First-principles data

## Ba2ZnHgO4 (P2/m, No. 10), 1/1 superlattice
r²SCAN results
E_form: -2.0 eV/atom

## Pd8BiTe2 (C2/m, No. 12)
r²SCAN results
bare intraband plasma frequency ħω_p: 3.46 eV
minimum Drude plasma frequency over polarization directions: 2.89 eV
localised surface plasmon Q factor (−ε1/ε2) for 633 nm light: 0.27
solar absorptance αs (opaque): 38 %
VLT (10 nm film): 26 %
spectral width of the hyperbolic regime: 0.00 eV

## BeCd5Te6 (P3m1, No. 156), (11-20) in-plane biaxial strain of +1.2%
r²SCAN results
average volume per atom: 34 Å³/atom

## In3Ga3SeTe5 (Cm), sheet, 1 layer
HSE06+D3 results
remark: doubtful
surface electron affinity χ: 3.4 eV

## Ca3P3N7 (P2/c, No. 13)
r²SCAN results
average volume per atom: 12 Å³/atom

## matlockite-type PbBrF
rev-vdW-DF2 results
E_form: -1.7 eV/atom

## anorpiment (As2S3), missing As atom (V_As), Wyckoff site 2i, x = 0.06, y = 0.14, z = 0.33
r²SCAN+rVV10 with HSE06 band edges results
E_ZPL (electron capture, initial charge 0): 1.69 eV
lattice relaxation energy for electron capture by the 0 charge state: 1.25 eV

## Ba2AuGa (R3m)
r²SCAN+rVV10 results
average Bader volume of Ba: 49.1 Å3
average Bader volume of Au: 33.4 Å3
average Bader volume of Ga: 28.1 Å3

## CaNiRh2B (P4/mmm, No. 123)
r²SCAN with spin–orbit coupling results
magnetic polarization J (spin only): 0.12 T

## Cu3Mg2SbO6 (R-3c, No. 167)
r²SCAN results
Cu–O nearest-neighbor distance: 1.84 Å
Sb–O nearest-neighbor distance: 2.00 Å
Mg–O nearest-neighbor distance: 2.09 Å

## Mn3FePt12 (P4/mmm, No. 123)
r²SCAN results
bulk modulus: 233 GPa

## TiNb2Co2NiSi3 (Pnma), (010) surface, no spin
r²SCAN results
surface formation energy: 2.9 J m⁻²

## Heusler Fe2VSi
r²SCAN results
bulk modulus: 209 GPa

## Sr2SeH2 (P-3m1)
PBE0-1/3 results
computed band gap: 3.9 eV

## Mg3FeO4 (P-1)
r²SCAN+U results
average partial charge on magnesium by Bader partitioning: 1.75 e
average partial charge on iron by Bader partitioning: 1.40 e
average partial charge on oxygen by Bader partitioning: -1.66 e

## Zn3(AsO4)2 (P21/c), interstitial H
r²SCAN with HSE06 band edges results
remark: further charges may be stable
number of unpaired electrons (q = +1): 0.00
number of unpaired electrons (q = 0): 1

## BaCdPF (P4/nmm, No. 129)
r²SCAN+rVV10 results
E_form: -2.1 eV/atom

## Ga4TeS3Se2 (Cm)
PET-OMat-S (machine-learned potential) results
remark: doubtful: the cell and its end members may not have kept one structure
excess enthalpy over a mechanical mixture of I41md Ga2S2Se and I41md Ga2Te2Se: 3.837 meV per atom

## Pt2FeGa (P4/mmm, No. 123)
r²SCAN results
unscreened plasma frequency: 4.62 eV
vF,rms: 4.95 ×10⁵ m/s
figure of merit ρ0λ: 12.7 ×10⁻¹⁶ Ω m²
minimum plasma frequency: 3.71 eV
ωp,max: 6.05 eV
electrical resistivity times electron mean free path (ρ·λ) for transport along the best axis: 7.89 ×10⁻¹⁶ Ω m²

## TiSe5 (Cmcm), holes
HSE06 with spin–orbit coupling results
Seebeck coefficient (1e+18 cm⁻³ doping, 300 K): 168 μV/K
Seebeck coefficient (1e+19 cm⁻³ doping, 300 K): 167 μV/K
Seebeck coefficient (1e+20 cm⁻³ doping, 300 K): 37 μV/K

## SnGe3O8 (Immm, No. 71), N-on-O substitution (N_O), on the 4j site with fractional coordinates 0.5, 0, 0.31
r²SCAN with HSE06 band edges results
trap level Et − Ev (-1/0): 2.28 eV
trap depth Ec − Et (-1/0): 1.00 eV

## YIr2GaB (Cmcm, No. 63)
r²SCAN results
mean imaginary part of the interband dielectric function from 800 to 2500 nm: 27

## AlC4N2H4Br3 (C2/c, No. 15)
r²SCAN+rVV10 results
mh* at 10° from [101]: 2.8 m_0
hole eff. mass (b direction): 6.5 m_0
mh* at 7° from [10−1]: 16 m_0

## PtCdSi (Pnma, No. 62)
r²SCAN results
calculated density: 10.95 g/cm3
decomposition energy (negative if stable): 117 meV per atom
crystal binding energy relative to isolated atoms: 4.16 eV/atom
density of states at the Fermi energy: 0.28 per eV per atom

## Fe9Ga7O24 (P1, No. 1)
HSE results
max. abs. magnetic moment per Fe atom (within atomic spheres): 3.96 μ_B
max. abs. magnetic moment per O atom (within atomic spheres): 0.14 μ_B

## bilayer with WSeS on top of ZrSeS
r²SCAN+rVV10 with HSE06 band edges results
remark: this method failed a lab check: barrier for holes
VBM of ZrSeS relative to WSeS: -0.329 eV

## Ag2CdBr2I2 (P1, No. 1)
optB88-vdW results
hole effective mass (harmonic mean over directions): 0.644 m_0

## PaFe2B6 (Immm, No. 71)
r²SCAN results
CIELAB lightness L*: 79
a* coordinate in CIELAB color space: -3
b* value: 10
C*: 10

## MgAu6Sb (P4/mmm)
r²SCAN results
absorption cross section per particle volume (C_abs/V) for a small sphere immersed in water, 400 to 700 nm: 19 μm²/μm³
absorption cross section per particle volume (C_abs/V) for a small sphere immersed in water, 700 to 1350 nm: 3.0 μm²/μm³

## MnFe6Co2(3 1 -1) slab (C2/m, No. 12)
r²SCAN results
E_vac − EF: 4.2 eV

## Fe2Ir3 (R-3m, No. 166)
r²SCAN results
D(E) averaged from about 0.2 eV below to about 0.2 eV above EF: 0.905 states/eV per atom
degree of spin polarisation around EF: -20.14 %
max. atomic spin moment ms: 3.078 μ_B

## Ag5AuZn6 (Cmmm)
r²SCAN results
D(EF) with spin-orbit interaction: 0.23 per eV per atom